{"compound": "Co2TiSi2", "space_group": "I4/mmm", "method": "vdW-DF3-opt2", "unit cell volume (10 atoms) [Å³]": 125.6}
{"compound": "VWO5", "space_group": "I4mm", "method": "GGA-PBE", "unit cell volume [Å³]": 236.7, "number of formula units Z": 2, "volume per atom [Å³]": 16.91}
{"compound": "SrCdB2O5", "space_group": "P21/c", "method": "r²SCAN", "unit cell volume (36 atoms) [Å³]": 447.8, "volume per atom [Å³]": 12.44}
{"compound": "PdTi16V7O40", "space_group": "P-1", "method": "HSE", "unit cell volume (Z = 1) [Å³]": 684.2, "volume per atom [Å³]": 10.69}
{"compound": "Tm3S4", "space_group": "Pm-3m", "method": "GGA-PBE", "unit cell volume (Z = 1) [Å³]": 157.6}
{"compound": "Sc2Zr3Si4", "space_group": "P21/c", "method": "r²SCAN", "unit cell volume (18 atoms) [Å³]": 333.0}
{"compound": "rock-salt PbSe", "method": "LDA", "unit cell volume [Å³]": 221.4, "number of formula units Z": 4}
{"compound": "Ca2RuNiGe2", "space_group": "P-4m2", "method": "r2SCAN+rVV10", "unit cell volume [Å³]": 115.9, "number of atoms in the cell": 6}
{"compound": "Ba2PtAl", "space_group": "R3m", "method": "r²SCAN", "unit cell volume (hexagonal axes, 12 atoms) [Å³]": 463.6}
{"compound": "Ni3Ag3Bi2", "space_group": "Pm", "method": "GGA-PBE", "unit cell volume [Å³]": 145.4, "number of atoms in the cell": 8}
{"compound": "YbMgGe", "space_group": "P-62m", "method": "r²SCAN", "unit cell volume (Z = 3) [Å³]": 199.1, "volume per atom [Å³]": 22.12}
{"compound": "hcp Al", "space_group": "P63/mmc", "method": "r²SCAN", "unit cell volume (2 atoms) [Å³]": 32.04}
{"compound": "BSbO4", "space_group": "I41/amd", "method": "LDA", "unit cell volume (24 atoms) [Å³]": 214.1, "volume per atom [Å³]": 8.919}
{"compound": "LaMo3(BO3)4", "space_group": "R32", "method": "r2SCAN+U", "unit cell volume (hexagonal axes) [Å³]": 678.6, "number of formula units Z": 3, "volume per atom [Å³]": 11.31}
{"compound": "Th6PdSb2", "space_group": "P-62m", "method": "r2SCAN+rVV10", "unit cell volume (Z = 1) [Å³]": 261.4}
{"compound": "La2MgO4", "space_group": "Cmce", "method": "r²SCAN", "unit cell volume [Å³]": 384.7, "number of formula units Z": 4}
{"compound": "Si8GeC7", "space_group": "Pm", "method": "GFN1-xTB (tight binding)", "unit cell volume (16 atoms) [Å³]": 207.7, "volume per atom [Å³]": 12.98}
{"compound": "Ti2Fe3Pt4", "space_group": "C2/m", "method": "EAM (force field)", "unit cell volume [Å³]": 251.1, "number of atoms in the cell": 18, "volume per atom [Å³]": 13.95}
{"compound": "Y2S3", "space_group": "R-3c", "method": "r²SCAN", "unit cell volume (hexagonal axes) [Å³]": 762.3, "number of atoms in the cell": 30}
{"compound": "Ti2CrCo", "space_group": "P4/mmm", "method": "GGA-PBEsol", "unit cell volume (4 atoms) [Å³]": 51.80, "volume per atom [Å³]": 12.95}
{"compound": "Sb2Te3", "space_group": "R-3m", "method": "r2SCAN+D3(BJ)", "unit cell volume (hexagonal axes, Z = 3) [Å³]": 491.1}
{"compound": "AlB2-type ZrB2", "space_group": "P6/mmm", "method": "rMS-RPBEl", "unit cell volume (3 atoms) [Å³]": 30.95}
{"compound": "LiPt2Zn", "space_group": "P4/mmm", "method": "r²SCAN", "unit cell volume (Z = 1) [Å³]": 53.20, "volume per atom [Å³]": 13.30}
{"compound": "tetragonal SrC2", "space_group": "I4/mmm", "method": "r2SCAN-L", "unit cell volume [Å³]": 112.7, "number of formula units Z": 2}
{"compound": "NbAg", "space_group": "Cmmm", "method": "GGA-PBEsol", "unit cell volume [Å³]": 67.63, "number of atoms in the cell": 4, "volume per atom [Å³]": 16.91}
{"compound": "tetradymite (Bi2Te2S)", "method": "HSE06+D3", "unit cell volume (hexagonal axes, 15 atoms) [Å³]": 471.7}
{"compound": "SiGeO4", "space_group": "P21/c", "method": "GGA-PBE", "unit cell volume [Å³]": 98.99, "number of formula units Z": 2}
{"compound": "Cs2CaZn2Se2S2", "space_group": "C2/m", "method": "GGA-PBEsol", "unit cell volume [Å³]": 486.9, "number of atoms in the cell": 18}
{"compound": "PbMgTeO6", "space_group": "P321", "method": "r²SCAN", "unit cell volume [Å³]": 322.4, "number of formula units Z": 3}
{"compound": "Zn2SSe", "space_group": "R3m", "method": "GGA-PBE", "unit cell volume (hexagonal axes) [Å³]": 261.7, "number of atoms in the cell": 12, "volume per atom [Å³]": 21.81}
{"compound": "PrMgPb7", "space_group": "F-43m", "method": "r2SCAN+rVV10", "unit cell volume [Å³]": 1092, "number of formula units Z": 4, "volume per atom [Å³]": 30.32}
{"compound": "NaGe", "space_group": "I41/acd", "method": "GGA-PBE", "unit cell volume [Å³]": 1063, "number of atoms in the cell": 32}